the study of doping limits (r2SCAN+rVV10, against HSE06's band edges) run on Zn₂TaN₃ (Cmc2₁, orthorhombic) finished: n-type doping limit (E_CBM − EF) = 0.295 eV, VBM-referenced Fermi energy at the hole-doping limit = 1.22 eV
the study of doping limits (r2SCAN, against HSE06's band edges) run on Zn(NO₃)₂ (Pa3̄, cubic) finished: n-type doping limit (E_CBM − EF) = 2.23 eV, VBM-referenced Fermi energy at the hole-doping limit = 1.23 eV
the study of doping limits (r2SCAN, against HSE06's band edges) run on Cd₂SeO₅ (C2/c, monoclinic) finished: n-type doping limit (E_CBM − EF) = -0.73 eV, VBM-referenced Fermi energy at the hole-doping limit = 1.32 eV, lower of the n-type and p-type doping limits = -0.73 eV
the study of doping limits (r2SCAN+rVV10, against HSE06's band edges) run on Te₂O₅ (P2₁, monoclinic) finished: n-type doping limit (E_CBM − EF) = 0.07 eV